| Formula | Space group | Method | Result |
|---|---|---|---|
| K3ScH2F4 | C2/m | DFT (PBEsol) | unit-cell volume (20 atoms) 350.7 Å³ |
| Hf$_2$LaNaO$_6$ | No. 38 | DFT (PBE) | unit-cell volume 278.6 Å³; number of formula units Z 2 |
| AuCsI$_2$Cl | No. 139 | MACE-MPA-0 (machine-learned potential) | unit-cell volume (20 atoms) 842.5 Å³; volume per atom 42.12 Å³ |
| Cu$_3$Li$_3$P$_2$Se$_8$ | No. 217 | r2SCAN+rVV10 | unit-cell volume 1349 Å³; number of atoms in the cell 64 |
| Pb2ZrTiO6 | P4mm | DFT (PBEsol) | unit-cell volume 135.3 Å³; number of atoms in the cell 10 |
| CrCoTlSe$_3$ | No. 11 | r2SCAN meta-GGA | unit-cell volume 287.3 Å³; number of atoms in the cell 12 |
| Ta$_2$TiSi$_2$C$_5$ | No. 156 | PET-MAD-S 1.6 (machine-learned potential) | unit-cell volume 123.6 Å³; number of atoms in the cell 10 |
| fluorite CdF$_2$ | No. 225 | rev-vdW-DF2 | unit-cell volume (12 atoms) 159.7 Å³; volume per atom 13.31 Å³ |
| MoCrN$_2$ | No. 160 | r2SCAN meta-GGA | unit-cell volume (hexagonal axes) 114.5 Å³; number of formula units Z 3; volume per atom 9.540 Å³ |
| Al$_4$TeS$_3$ | No. 8 | rVV10 | unit-cell volume 400.6 Å³; number of formula units Z 2 |
| Zn$_3$Ta | No. 187 | SevenNet-l3i5 (machine-learned potential) | unit-cell volume (Z = 1) 63.57 Å³; volume per atom 15.89 Å³ |
| CsAuC2 | P4/mmm | r2SCAN meta-GGA | unit-cell volume 118.9 Å³; number of formula units Z 1 |
| In$_2$Na$_2$SiS$_6$ | No. 9 | HSEsol | unit-cell volume 1087 Å³; number of formula units Z 4 |
| VTiO$_4$ | No. 20 | r2SCAN+U+rVV10 | unit-cell volume (Z = 4) 267.6 Å³ |
| Rh$_6$Y$_2$BC | No. 225 | HSE06 hybrid DFT | unit-cell volume 569.2 Å³; number of atoms in the cell 40; volume per atom 14.23 Å³ |
| Nb$_2$Ta$_2$LiNa$_3$O$_{12}$ | No. 8 | DFT (PBE) | unit-cell volume 656.1 Å³; number of formula units Z 2; volume per atom 16.40 Å³ |
| Nb$_2$TaN$_3$ | No. 187 | PET-OMat-S (machine-learned potential) | unit-cell volume 66.31 Å³; number of atoms in the cell 6; volume per atom 11.05 Å³ |
| Rh$_5$Hf$_8$B$_6$ | No. 221 | r2SCAN meta-GGA | unit-cell volume (Z = 1) 280.1 Å³ |
| PdCs$_2$Br$_4$Cl$_2$ | No. 139 | r2SCAN+rVV10 | unit-cell volume 566.3 Å³; number of atoms in the cell 18; volume per atom 31.46 Å³ |
| GaInCu$_4$TiSc | No. 123 | PET-OMat-S (machine-learned potential) | unit-cell volume 127.0 Å³; number of atoms in the cell 8; volume per atom 15.87 Å³ |
| Zr$_2$SnSe$_3$S$_3$ | No. 1 | HSE06+D3(BJ) | unit-cell volume (9 atoms) 208.4 Å³ |
| Tl$_2$AsBi | No. 122 | DFT (PBEsol) | unit-cell volume (Z = 4) 559.6 Å³ |
| AlAuZr | No. 216 | DFT (PBEsol) | unit-cell volume (12 atoms) 243.9 Å³; volume per atom 20.33 Å³ |
| CsLi6BiO6 | R-3m | DFT (PBE) | unit-cell volume (hexagonal axes, 42 atoms) 485.3 Å³ |